{"formula": "HfScGe₄", "sg": "Amm2", "xc": "r²SCAN", "partial DOS of Sc 3d states at EF per eV and Sc atom": 0.43, "partial DOS of Hf 5d states at EF per eV and Hf atom": 0.37, "partial DOS of Ge 4s states at EF per eV and Ge atom": 0.020, "partial DOS of Ge 4p states at EF per eV and Ge atom": 0.16}
{"formula": "FeCl₃F₄", "sg": "P1̄", "xc": "r²SCAN+U+rVV10", "Vzz at the Fe nucleus [×10²¹ V/m²]": 2.07, "quadrupole asymmetry parameter for iron": 0.71}
{"formula": "Sc8CSe3S3", "sg": "R-3m", "xc": "r²SCAN", "plasma frequency [eV]": 2.53, "Fermi velocity vF (rms) [×10⁵ m/s]": 2.94, "product of electrical resistivity ρ and carrier mean free path λ [×10⁻¹⁶ Ω m²]": 24.7, "smallest principal plasma frequency [eV]": 1.88, "largest principal plasma frequency [eV]": 2.79, "resistivity scaling figure of merit ρλ for the best axis [×10⁻¹⁶ Ω m²]": 20.3}
{"formula": "BeSe₂", "sg": "C2/m", "case": "at 2 gigapascals", "xc": "rMS-RPBEl", "remark": "doubtful", "average volume per atom [Å^3/atom]": 18.8}
{"formula": "PbSi₃CGe₃", "sg": "Amm2", "case": "lattice fixed to that of SnSi₃CGe₃", "xc": "PET-OMAD-S (machine-learned potential)", "lowest zone-center optical phonon frequency (negative if imaginary) [cm^-1]": 41.23}
{"formula": "SnCdCl₆", "sg": "R3̄", "case": "lattice fixed to that of CdRhCl₆", "xc": "HSE06+BSE", "binding energy Eb of the lowest-energy direct exciton [eV]": 0.549, "energy of the lowest optically active exciton [eV]": 2.991, "R(589 nm) [%]": 13.52, "refractive index n (λ = 589 nm)": 2.163}
{"formula": "Nb₂Ge", "sg": "I4/mcm", "xc": "HSEsol", "average volume per atom [Å^3/atom]": 16.5}
{"formula": "GaSc₃O₆", "sg": "R3̄", "xc": "HSE06", "calculated electronic band gap [eV]": 6.27}
{"formula": "IrAu₃OF₄", "sg": "P1̄", "xc": "r²SCAN+rVV10", "theoretical density [g/cm^3]": 11.12, "energy above the lowest-energy combination of other phases [meV/atom]": 38, "E_coh [eV/atom]": 3.77, "DOS at the Fermi level [per eV per atom]": 0.27}
{"formula": "BaNiSe₂O₆", "sg": "C2/c", "xc": "HSE06", "calculated Eg (direct) [eV]": 3.75}
{"formula": "vertical MoₓW₁₋ₓTe₂ (x = 0.5)/MoSeS heterostructure of monolayers", "xc": "r²SCAN+rVV10 with HSE06 band edges", "remark": "this method failed a lab check: barrier for holes", "valence band offset ΔEv (positive if lower in Mo₀.₅W₀.₅Te₂) [eV]": -1.28}
{"formula": "InGa7N8", "sg": "Cm", "xc": "r²SCAN", "formation energy per atom [eV/atom]": -0.55}
{"formula": "GaSc₄Te₂Se", "sg": "P2/m", "xc": "r²SCAN", "DOS at the Fermi level [per eV per atom]": 0.38}
{"formula": "SrGeS₂", "sg": "P4/mmm", "xc": "M06-SX", "calculated minimum vertical band gap [eV]": 1.541, "hole effective mass mh* harmonically averaged over directions [mₑ]": 0.164}
{"formula": "Mn₂ScYSi₂C", "sg": "Cm", "xc": "r²SCAN", "elastic tensor component C44 [GPa]": 98.8, "elastic tensor component C55 [GPa]": 80.9, "elastic tensor component C66 [GPa]": 71.6, "elastic tensor component C15 [GPa]": 16.2, "elastic tensor component C25 [GPa]": -0.4, "elastic tensor component C35 [GPa]": -7.3}
{"formula": "NpScLi₂Te₄", "sg": "P2/m", "case": "recoil-free γ-ray resonance absorption by neptunium-237", "xc": "r²SCAN+rVV10", "isomer shift at Np nuclei (NpAl₂ standard) [mm/s]": 22}
{"formula": "Lu₃YO₈", "sg": "Cm", "xc": "PBEsol0+SOC", "remark": "doubtful: it includes the strain energy of another functional's geometry", "alloy formation enthalpy from the C2/m parent compounds YO₂ and LuO₂ [meV/atom]": 2.020}
{"formula": "Sc₅PSe₅", "sg": "C2/m", "xc": "r²SCAN", "elastic tensor component C46 [GPa]": -0.1}
{"formula": "W₃Te₄", "sg": "R3̄", "case": "(0001) facet, slab thickness = 7.8 Å", "xc": "HSE06", "calculated electronic band gap [eV]": 0.26}
{"formula": "Fm-3m Ag(110) on Pnma YScO3(001)", "xc": "r²SCAN+rVV10 with HSE06 band edges", "remark": "this method failed a lab check: a barrier's change between two metals on one substrate", "Schottky barrier height for electrons [eV]": 3.74, "Schottky barrier height for holes [eV]": 2.56}
{"formula": "antiperovskite La3InN", "sg": "Pm-3m", "case": "(100) surface, ending in LaIn over La2N and, on the other side, ending in La2N over LaIn", "xc": "r²SCAN+rVV10", "average surface energy [J/m²]": 1.04, "mean direction-averaged surface stress (tensile positive) [N/m]": 1.2}
{"formula": "HgN6", "sg": "C2", "case": "on the lattice of ZnN6", "xc": "HISS+SOC", "calculated electronic band gap [eV]": 4.04}
{"formula": "TiSrGe₂O₇", "sg": "C2", "xc": "r²SCAN", "remark": "signs depend on the cell's orientation", "piezoelectric coefficient d34 [pC/N]": -8.5, "piezoelectric coefficient d36 [pC/N]": -1.0}
{"formula": "Al₄In₃Sr₁₁", "sg": "Fm3̄m", "case": "neutral Sr vacancy (V_Sr), 4a position, fractional coordinates 0, 0, 0, strontium-rich environment", "xc": "r²SCAN", "E_f [eV]": 0.25}